formula  symmetry  system  functional  remark  result  experimental value
rhombohedral Bi₈Te₃  R3̄m, rhombohedral  temperature: 300  Boltzmann equation in PET-OMAD, on a structure that the potential relaxed and DFT didn't  without scattering by electrons; metallic, and in good metals electrons carry most of the heat; the lattice part leaves out scattering by electrons, so may be too high  orientationally averaged κ_ph at T = 300 K from the BTE with MLIP force constants 1.36 W/mK; highest principal lattice thermal conductivity at 300 K from the Peierls–Boltzmann equation with a machine-learned force field 1.40 W/mK; lowest directional lattice thermal conductivity at 300 K from the Boltzmann transport equation with a machine-learning interatomic potential 1.27 W/mK; κ_L anisotropy (max/min) at 300 K from the phonon BTE with an ML potential 1.10; isotropic average of κ_l at 300 K in the absence of isotopic disorder (MLFF-based Boltzmann transport calculation) 1.36 W/mK; MLIP lattice thermal conductivity in the a direction at 300 K from the phonon BTE 1.40 W/mK  -
orthorhombic beryllium aluminum oxide  Pnma, orthorhombic  temperature: 300  Boltzmann equation in PET-MAD, on a structure that the potential relaxed and DFT didn't  -  orientationally averaged κ_ph at T = 300 K from the BTE with MLIP force constants 25.96 W/mK; highest principal lattice thermal conductivity at 300 K from the Peierls–Boltzmann equation with a machine-learned force field 30.62 W/mK; lowest directional lattice thermal conductivity at 300 K from the Boltzmann transport equation with a machine-learning interatomic potential 18.80 W/mK; κ_L anisotropy (max/min) at 300 K from the phonon BTE with an ML potential 1.63; isotropic average of κ_l at 300 K in the absence of isotopic disorder (MLFF-based Boltzmann transport calculation) 25.99 W/mK; mean frequency-normalised phonon linewidth at 300 K from MLIP-based Boltzmann transport 0.66 %  thermal conductivity 0.23 W/(cm K), or 23 W/(m K) (olivine, single crystal)